triclinic Na2Ni3O5 (P-1, No. 2) (start: HSE06) was studied in G0W0 from HSE06, where its band gap by G0W0 from HSE06 equals 0.97 eV, its least direct gap within one spin by G0W0 from HSE06 equals 0.97 eV, its splitting of the conduction edge between the spins by G0W0 from HSE06 equals 0.00 eV and its splitting of the valence edge between the spins by G0W0 from HSE06 equals 0.00 eV.